Computed values

Within GGA-PBEsol, rhombohedral ordered Mg$_{0.8}$Hg$_{0.2}$Se (R$\bar{3}$m) is found to have a cell volume (hexagonal axes) of 626.9 Å³ and a number of atoms in the cell of 30.
Within r2SCAN+rVV10, orthorhombic NaC$_{4}$ (Immm) is found to have a cell volume (Z = 4) of 308.4 Å³ and a volume per atom of 15.42 Å³.
tetragonal Rb$_{2}$PI$_{5}$ (I4mm) was studied in BLYP+D3(BJ), where its cell volume equals 690.3 Å³ and its number of atoms in the cell equals 16.
Within PET-OMat-S+D3(BJ) (machine-learned potential), rhombohedral Sc$_{2}$In$_{2}$AlN$_{5}$ (R3m) is found to have a cell volume (hexagonal axes) of 336.6 Å³ and a number of formula units Z of 3.